[HSE06+D3] Hf2TeSH2Br2 [#6]: computed band gap = 2.25 eV
[r²SCAN+rVV10 shifted to the HSE06 gap] FrCuBr3 [#139]: computed blueshift of the absorption onset from the bandgap = 0.04 eV, direct optical absorption onset E_onset at 10 μm⁻¹ = 0.50 eV, ideal solar cell efficiency for a 0.5 μm thick absorber with direct absorption only = 12.3 %
[PBEsol+DMFT] Ta3Nb2Au [P4/mmm]: highest long-lived on-site d-electron moment in the paramagnetic (PM) phase = 0.103 μ_B, maximum equal-time d-shell moment = 1.713 μ_B, mass enhancement factor = 1.034
[r²SCAN+rVV10] R-3m PdCoO2(01-12) on I-42d MgGeP2(101) (remark: this method failed a lab check: work of separation): work of separation per unit area = 1.83 J/m²
[AM05] Pb2CdSTe2 [#139] (remark: doubtful: the gap is so narrow that the bands may be crossed or inverted): computed band gap = 0.05 eV
[HSE06] Sb3AsS6 [#26]: computed band gap = 1.44 eV
[r2SCAN] Li3SrVN3 [R-3]: energy above hull (E_hull) = 16 meV/atom, E_coh per atom = 4.21 eV per atom, crystal density = 3.47 g cm⁻³
[r2SCAN] Zr3Cu [#123]: absorption cross section per particle volume (C_abs/V) for a small sphere immersed in water, 400 to 700 nm = 16 μm²/μm³, absorption cross section per particle volume (C_abs/V) for a small sphere immersed in water, 700 to 1350 nm = 3.8 μm²/μm³
[r²SCAN+rVV10] non-crystalline C-H (40 at.% H, balance C, 2.391 g/cm3) (remark: a learned potential made the glass; the glass is under strong stress; this method failed its lab check; its conductivities tend to be low): thermal conductivity at 100 K from Allen-Feldman theory = 0.400 W/m-K, thermal conductivity at 150 K from Allen-Feldman theory = 0.710 W/m-K, thermal conductivity at 200 K from Allen-Feldman theory = 1.00 W/m-K, thermal conductivity at 250 K from Allen-Feldman theory = 1.26 W/m-K, thermal conductivity at 400 K from Allen-Feldman theory = 1.82 W/m-K, thermal conductivity at 500 K from Allen-Feldman theory = 2.06 W/m-K
[r2SCAN] Hf5N2 [#15]: shear modulus = 88.0 GPa, Young's modulus of elasticity = 226 GPa, Poisson ratio (ν) = 0.28, crystal density = 13.3 g cm⁻³, bulk modulus B = 174 GPa, universal elastic anisotropy index = 0.64
[r2SCAN] BaFeIrO6 [#149], under 1.5 GPa pressure (remark: doubtful): G_VRH = 41.04 GPa, Hill-averaged Young's modulus = 109.5 GPa, elastic stiffness coefficient c11 = 221.4 GPa, elastic stiffness coefficient c12 = 123.5 GPa, elastic stiffness coefficient c13 = 65.68 GPa, elastic stiffness coefficient c33 = 117.8 GPa
[the study of adsorption in HSE06 (starting from r²SCAN+rVV10's structures)] Li3GdBr6 [#5], (10-1) facet: HSE06 adsorption energy of CO = -0.264 eV